{"formula": "HfZr3Fe6Al2", "sg": "P3m1", "xc": "r²SCAN", "unit cell volume (12 atoms) [Å³]": 182.0}
{"formula": "tetragonal lanthanum dicarbide", "sg": "I4/mmm, No. 139", "xc": "PBE+D3(BJ)", "unit cell volume (6 atoms) [Å³]": 100.5}
{"formula": "C", "sg": "Fd-3m", "xc": "DFT-LDA", "unit cell volume [Å³]": 43.92, "number of atoms in the cell": 8, "volume per atom [Å³]": 5.490}
{"formula": "CuAu-ordered copper indium sulfide", "xc": "GGA-PBEsol", "unit cell volume (Z = 1) [Å³]": 83.16}
{"formula": "Ga6 In1 P4 Sb3", "sg": "Cm, No. 8", "xc": "GGA-PBEsol", "unit cell volume (28 atoms) [Å³]": 674.6}
{"formula": "BaCoTe3", "sg": "P21/c", "xc": "r²SCAN", "unit cell volume [Å³]": 2495, "number of atoms in the cell": 80}
{"formula": "Sc2NiGa8", "sg": "P4/mmm", "xc": "r²SCAN", "unit cell volume (Z = 1) [Å³]": 178.9, "volume per atom [Å³]": 16.26}
{"formula": "Bi1 Sc4 Te4", "sg": "C2/m, No. 12", "xc": "HSE03", "unit cell volume (Z = 2) [Å³]": 507.6}